Calculated properties

r²SCAN+rVV10 gives an Al(100) (Fm-3m)/SrCuAs(10-10) (P63/mmc) stack a shortest interatomic distance across the interface of 2.34 Å and an interface dipole of 0.761 eV.

r2SCAN predicts that intermetallic Zr3Ru4Ga (P4/mmm) has an Im ε_inter at ħω = 0.5 eV of 27, an Im ε_inter at ħω = 0.75 eV of 13, an Im ε_inter at ħω = 1 eV of 17, an Im ε_inter at ħω = 1.25 eV of 23, an Im ε_inter at ħω = 1.5 eV of 25 and an Im ε_inter at ħω = 2 eV of 22.

PET-OMat-S (machine-learned potential) gives intermetallic TaMn4Mo5 (P4/mmm) a second-order elastic constant C44 of 63.11 GPa, a Poisson's ratio from the Hill-averaged bulk and shear moduli of 0.345, a longitudinal sound velocity vl (polycrystalline) of 4.963 km s⁻¹, a polycrystalline shear wave velocity of 2.413 km s⁻¹ and a Debye temperature derived from elastic moduli of 333.5 K.

r2SCAN predicts that intermetallic Y6MgRu5 (Immm) has a principal EFG component Vzz at the Mg site of 0.53 ×10²¹ V/m², an electric field gradient asymmetry η at the magnesium nucleus of 0.22, a magnitude of CQ(Mg) of 2.57 MHz and a Mg NQR frequency ν_NQR (highest line) of 0.763 MHz.

RPBE predicts that the (110) surface of lanthanum iridium oxide La3Ir2O (C2/c) has a carbon adsorption energy calculated with the RPBE functional of 2.33 eV, a CH3 adsorption energy (RPBE) of 0.52 eV and a relative adsorption energy Ead(C) − Ead(CH3) at the RPBE level of 1.81 eV.

r2SCAN predicts that BCuSe2Ti2 (P3m1) (spin-orbit: if heavy) has an ω_log of 24.7 meV and an electron–phonon coupling constant times mean square phonon energy (r2SCAN, including any spin–orbit correction) of 407 meV².

r²SCAN on a learned potential's paths gives B migration by the interstitial mechanism in FeB (Cmcm) (path: the easiest that leads in all three directions) a migration barrier Em for 3D percolation of 1.95 eV.

r²SCAN+rVV10 gives PbIn2UCl8 (P2/m) a size of the spin moment per uranium atom with spin-orbit interaction included of 1.77 Bohr magnetons and a total spin moment (SOC included) of 1.90 μB per formula unit.

PBEsol gives GaLiO6SiTi (Cm) a formation energy per atom of -2.53 eV/atom.

r2SCAN predicts that intermetallic V2WRh5 (Pbam) has a density of states at the Fermi energy of 0.66 per eV per atom.

r2SCAN predicts that the lanthanum iron copper nitride La2FeCuN (P4/mmm) has an electron occupation of the 5d subshell per lanthanum atom of 2.2, a band center ε_5d − EF of occupied La states of -2.07 eV, an electron occupation of the 4f subshell per lanthanum atom of 0.2, a band center ε_4f − EF of occupied La states of -1.94 eV, an electron occupation of the 3d subshell per iron atom of 6.5 and a band center ε_3d − EF of occupied Fe states of -2.67 eV.

r²SCAN+rVV10 gives a (110)-oriented ordered CuAlTe1.5Se0.5 surface (C2) (top layer Cu, then Te, from the bulk band edges) an E_vac − E_VBM of 4.94 eV.